Simulation summary

| Compound | Space group | Method | Remark | Result |
|---|---|---|---|---|
| AgHg₂GaS₄ | I-42m | BLYP | - | unit cell volume 420.6 Å³; number of atoms in the cell 16; volume per atom 26.29 Å³ |
| WCo₃ | Pm-3n | EAM (force field) | - | unit cell volume 102.3 Å³; number of formula units Z 2; volume per atom 12.78 Å³ |
| LuGaAl₂O₆ | C2/m | DFT-PBEsol | - | unit cell volume 228.9 Å³; number of atoms in the cell 20; volume per atom 11.45 Å³ |
| C₆H₁₈Cl₂N₆Pt | P2₁/c | r2SCAN+rVV10 | - | unit cell volume (66 atoms) 604.6 Å³ |
| niobium dioxide fluoride | Imma | vdW-DF-C09 | - | unit cell volume (16 atoms) 244.2 Å³ |
| Mg₈S₆TeSe | Pm | r2SCAN+D3(BJ) | - | unit cell volume (16 atoms) 382.3 Å³ |
| Sc2PbC | P63/mmc | DFT-r2SCAN | - | unit cell volume 150.2 Å³; number of atoms in the cell 8; volume per atom 18.78 Å³ |
| AlB₂N₃ | P3m1 | DFT-r2SCAN | - | unit cell volume 44.36 Å³; number of formula units Z 1 |
| Ca₂AuSn | P4/mmm | PET-OMAD-S (machine-learned potential) | - | unit cell volume 99.23 Å³; number of formula units Z 1 |
| NbMo | Pm-3m | rSCAN | - | unit cell volume (2 atoms) 33.21 Å³ |
| Pt₄Ge₅ | Pmn2₁ | DFT-r2SCAN | - | unit cell volume (Z = 2) 314.5 Å³; volume per atom 17.47 Å³ |
| FeNiPt₂ | P4/mmm | DFT-r2SCAN | - | unit cell volume (4 atoms) 54.12 Å³ |
| CoGe2 | Fm-3m | r2SCAN+rVV10 | - | unit cell volume 173.6 Å³; number of formula units Z 4 |
| FeSi2 | P4/mmm | DFT-PBEsol | - | unit cell volume (3 atoms) 36.58 Å³ |
| AgSn₂Sb₃ | Cc | DFT-PBEsol | - | unit cell volume (Z = 4) 802.6 Å³ |
| Y₆P₂NS₃ | C2/m | DFT-r2SCAN | - | unit cell volume (Z = 2) 497.5 Å³; volume per atom 20.73 Å³ |
| Ti₈Co₁₅Si₈ | F-43m | DFT-r2SCAN | - | unit cell volume (Z = 4) 1471 Å³; volume per atom 11.86 Å³ |
| AlSi₄C₄N | R3m | r2SCAN+rVV10 | - | unit cell volume (hexagonal axes, Z = 6) 620.4 Å³ |
| Gd₃GaO | Pm-3m | DFT-HSE06 | not the ground state | unit cell volume 109.2 Å³; number of formula units Z 1; volume per atom 21.84 Å³ |
| PtCu₆In | P-6m2 | MACE-MPA-0 (machine-learned potential) | - | unit cell volume 108.8 Å³; number of atoms in the cell 8 |
| PaPuGa₆ | P-6m2 | DFT-r2SCAN | - | unit cell volume 154.5 Å³; number of formula units Z 1 |
| Si₄C₃Ge | P-4m2 | DFT-PBEsol | - | unit cell volume (Z = 1) 98.78 Å³; volume per atom 12.35 Å³ |
| Sr₂NbZrO₆ | I4/m | DFT-PBEsol | - | unit cell volume 266.6 Å³; number of atoms in the cell 20 |
| Hf₃Sn₂B₄ | P-6m2 | DFT-PBEsol | - | unit cell volume (9 atoms) 126.0 Å³ |